{"compound": "S3 Ta1 Tl1", "space_group": "No. 62", "method": "r2SCAN meta-GGA", "density ρ [g cm⁻³]": 6.73, "energy relative to competing phases [meV atom⁻¹]": -26, "cohesive energy per atom [eV atom⁻¹]": 4.74}
{"compound": "Fe1 Ga2", "space_group": "No. 70", "method": "GGA-PBE", "density ρ [g cm⁻³]": 7.94, "energy relative to competing phases [meV atom⁻¹]": 120, "cohesive energy per atom [eV atom⁻¹]": 3.48}
{"compound": "O4 U1 Zr1", "space_group": "No. 2", "method": "r2SCAN meta-GGA", "density ρ [g cm⁻³]": 8.36, "cohesive energy per atom [eV atom⁻¹]": 7.41}
{"compound": "Ba2 Ge1", "space_group": "No. 62", "method": "r2SCAN+rVV10", "density ρ [g cm⁻³]": 5.05, "energy relative to competing phases [meV atom⁻¹]": -71, "cohesive energy per atom [eV atom⁻¹]": 3.50}
{"compound": "As1 Cs3 K4 Te2", "space_group": "No. 194", "method": "GGA-PBE", "density ρ [g cm⁻³]": 2.95, "energy relative to competing phases [meV atom⁻¹]": 55, "cohesive energy per atom [eV atom⁻¹]": 2.05}
{"compound": "Ir1 Si1 Th1", "space_group": "No. 109", "method": "r2SCAN meta-GGA", "density ρ [g cm⁻³]": 11.94, "energy relative to competing phases [meV atom⁻¹]": 9, "cohesive energy per atom [eV atom⁻¹]": 6.99, "electronic DOS g(EF) [per eV per atom]": 0.77}
{"compound": "F2 Ne1 O1 V1", "space_group": "No. 99", "method": "r2SCAN+rVV10", "density ρ [g cm⁻³]": 3.69, "cohesive energy per atom [eV atom⁻¹]": 4.31}
{"compound": "Li2 Mn1 O6 Re1", "space_group": "No. 146", "method": "r2SCAN meta-GGA", "density ρ [g cm⁻³]": 5.96, "cohesive energy per atom [eV atom⁻¹]": 5.05}
{"compound": "Bi2 Li3 Na1 Pt2", "space_group": "No. 25", "method": "r2SCAN meta-GGA", "density ρ [g cm⁻³]": 9.74, "cohesive energy per atom [eV atom⁻¹]": 3.21, "electronic DOS g(EF) [per eV per atom]": 0.33}
{"compound": "Bi1 Li1 Mo2 O8", "space_group": "No. 82", "method": "r2SCAN+rVV10", "density ρ [g cm⁻³]": 5.92, "energy relative to competing phases [meV atom⁻¹]": -1, "cohesive energy per atom [eV atom⁻¹]": 5.31}
{"compound": "WTaGe2Si2", "space_group": "P4/mmm", "method": "GGA-PBEsol", "density ρ [g cm⁻³]": 10.75, "average nearest-neighbor distance ⟨dNN⟩ [Å]": 2.646, "a-axis lattice constant [Å]": 3.272, "length of lattice vector c [Å]": 8.164, "average Ta-site bond length (10 nearest neighbors) [Å]": 2.723}
{"compound": "Cs3VSe4", "space_group": "Pnma", "method": "r2SCAN+rVV10", "density ρ [g cm⁻³]": 4.30, "energy relative to competing phases [meV atom⁻¹]": -71, "cohesive energy per atom [eV atom⁻¹]": 3.59}
{"compound": "sodium bromate (NaBrO3)", "space_group": "No. 198", "method": "r2SCAN meta-GGA", "density ρ [g cm⁻³]": 3.38, "energy relative to competing phases [meV atom⁻¹]": 127, "cohesive energy per atom [eV atom⁻¹]": 2.80, "experiment": "density 3.339 g/cm³ (cubic, single crystal, 298 K)"}
{"compound": "Bi1 Cs2 Sb2 Tl1", "space_group": "No. 31", "method": "r2SCAN+rVV10", "density ρ [g cm⁻³]": 6.41, "energy relative to competing phases [meV atom⁻¹]": -18, "cohesive energy per atom [eV atom⁻¹]": 2.45}
{"compound": "Ge1 H1 La1 Ni1", "space_group": "No. 9", "method": "r2SCAN meta-GGA", "density ρ [g cm⁻³]": 6.90, "energy relative to competing phases [meV atom⁻¹]": 64, "cohesive energy per atom [eV atom⁻¹]": 4.38, "electronic DOS g(EF) [per eV per atom]": 0.69}
{"compound": "Bi2 La3 Sr1", "space_group": "No. 71", "method": "r2SCAN meta-GGA", "density ρ [g cm⁻³]": 7.222, "average nearest-neighbor distance ⟨dNN⟩ [Å]": 3.370, "a-axis lattice constant [Å]": 4.776, "lattice parameter b [Å]": 4.852, "length of lattice vector c [Å]": 18.30, "Sr–neighbour distance averaged over the 5 closest atoms [Å]": 3.423}
{"compound": "α-Ta5Si3", "space_group": "I4/mcm", "method": "r2SCAN meta-GGA", "density ρ [g cm⁻³]": 13.01, "energy relative to competing phases [meV atom⁻¹]": 53, "cohesive energy per atom [eV atom⁻¹]": 7.34, "electronic DOS g(EF) [per eV per atom]": 0.42, "experiment": "density 13.06 g/cm³ (given as specific gravity)"}
{"compound": "LuGaI", "space_group": "P-3m1", "method": "r2SCAN+rVV10", "density ρ [g cm⁻³]": 7.55, "energy relative to competing phases [meV atom⁻¹]": -21, "cohesive energy per atom [eV atom⁻¹]": 4.11, "electronic DOS g(EF) [per eV per atom]": 0.18}
{"compound": "tetragonal CsPb2Cl5", "space_group": "I4/mcm", "method": "r2SCAN+rVV10", "density ρ [g cm⁻³]": 5.08, "energy relative to competing phases [meV atom⁻¹]": -20, "cohesive energy per atom [eV atom⁻¹]": 3.40}
{"compound": "Ag1 Cl6 Fe1 Rb2", "space_group": "No. 166", "method": "r2SCAN+rVV10", "density ρ [g cm⁻³]": 3.47, "energy relative to competing phases [meV atom⁻¹]": 17, "cohesive energy per atom [eV atom⁻¹]": 3.33}
{"compound": "Au1 Ge1 P1", "space_group": "No. 160", "method": "optB86b-vdW", "density ρ [g cm⁻³]": 7.60}
{"compound": "Ca2FeRhO6", "space_group": "P21/c", "method": "r2SCAN+U", "density ρ [g cm⁻³]": 4.94, "energy relative to competing phases [meV atom⁻¹]": 7, "electronic DOS g(EF) [per eV per atom]": 0.26}
{"compound": "AuVS2", "space_group": "P63/mmc", "method": "GGA-PBE", "density ρ [g cm⁻³]": 7.61, "energy relative to competing phases [meV atom⁻¹]": -47, "cohesive energy per atom [eV atom⁻¹]": 4.36, "electronic DOS g(EF) [per eV per atom]": 0.08}
{"compound": "TcO2", "space_group": "P42/mnm", "method": "r2SCAN meta-GGA", "density ρ [g cm⁻³]": 6.50, "energy relative to competing phases [meV atom⁻¹]": -234, "cohesive energy per atom [eV atom⁻¹]": 5.65, "experiment": "TcO2 (P21/c): density 6.9 g/cm³"}
{"compound": "Ba3 In2 O6", "space_group": "No. 139", "method": "r2SCAN meta-GGA", "density ρ [g cm⁻³]": 6.41, "energy relative to competing phases [meV atom⁻¹]": -16, "cohesive energy per atom [eV atom⁻¹]": 4.95}
{"compound": "ilmenite-type silver bismuthate", "method": "GGA-PBE", "density ρ [g cm⁻³]": 7.89, "energy relative to competing phases [meV atom⁻¹]": 83, "cohesive energy per atom [eV atom⁻¹]": 3.45, "electronic DOS g(EF) [per eV per atom]": 0.23, "experiment": "density 8.18 g/cm³ (ilmenite-type, 296 K, from unit cell, neutron powder diffraction)"}
{"compound": "Co1 Mo1 P2", "space_group": "No. 194", "method": "r2SCAN meta-GGA", "density ρ [g cm⁻³]": 6.90, "energy relative to competing phases [meV atom⁻¹]": -13, "cohesive energy per atom [eV atom⁻¹]": 4.90, "electronic DOS g(EF) [per eV per atom]": 0.45}
{"compound": "Au1 K1 Te2", "space_group": "No. 12", "method": "HSEsol", "density ρ [g cm⁻³]": 5.59, "energy relative to competing phases [meV atom⁻¹]": 7}
{"compound": "Be1 Si1 Ta1", "space_group": "No. 194", "method": "r2SCAN meta-GGA", "density ρ [g cm⁻³]": 9.51, "cohesive energy per atom [eV atom⁻¹]": 5.77, "electronic DOS g(EF) [per eV per atom]": 0.30}
{"compound": "CaC2O5", "space_group": "Fdd2", "method": "GGA-PBE", "density ρ [g cm⁻³]": 2.52, "energy relative to competing phases [meV atom⁻¹]": 109, "cohesive energy per atom [eV atom⁻¹]": 5.98}
{"compound": "Sn3 Th5", "space_group": "No. 193", "method": "r2SCAN meta-GGA", "density ρ [g cm⁻³]": 10.06, "energy relative to competing phases [meV atom⁻¹]": 10, "cohesive energy per atom [eV atom⁻¹]": 5.49, "electronic DOS g(EF) [per eV per atom]": 0.55}
{"compound": "Ba3 Mg2 Sb2 Te2", "space_group": "No. 166", "method": "r2SCAN+rVV10", "density ρ [g cm⁻³]": 4.79, "cohesive energy per atom [eV atom⁻¹]": 3.79}